Simulation summary

crystal	symmetry	system	theory	remark	highest optical phonon frequency at Γ [1/cm]
InSrAsO	P6₃mc	-	r2SCAN	without LO-TO splitting	559
Al₂CaO₄	P6₃22	-	r2SCAN	without LO-TO splitting	1085
LuCaNaH₆	P6̄	at a pressure of 5 GPa	Hartree-Fock	without LO-TO splitting	1385
Pt₂Ir₂Pb₄C₃N	Fmmm	-	PBEsol	without LO-TO splitting	990
RhPd₅V₂	I4/mmm	-	SevenNet-l3i5 (machine-learned potential)	without LO-TO splitting	251
LiSr3SbO6	R-3c	-	r2SCAN	without LO-TO splitting	672
ZnCdSSe	P3m1	-2.4% (0001) biaxial strain	r2SCAN	without LO-TO splitting	340
cubic SnCsCl₃	-	-	r2SCAN	without LO-TO splitting	75
Ir₂TbGe₂	P4/nmm	-	r2SCAN	without LO-TO splitting	298
YInTlLaSe₄	P2/m	-	PET-MAD-S 1.6 (machine-learned potential)	without LO-TO splitting	174
SrGe2Te3	P-3m1	-	rVV10+SOC	without LO-TO splitting	151
InZn₂Rh₃	P4/mmm	-	SevenNet-0 (machine-learned potential)	without LO-TO splitting	193
Hf5Ga2B3	R-3m	-	MACE-MPA-0 (machine-learned potential)	without LO-TO splitting	492
Bi2O2Se	I4/mmm	+3.6% shear strain between [100] and [001]	r2SCAN	without LO-TO splitting	438
Sr3La4O9	R32	-	PBEsol	without LO-TO splitting	589
Y2AlSi2	Immm	-0.5% biaxial strain in the (001) plane	PET-OMAD-S (machine-learned potential)	without LO-TO splitting	393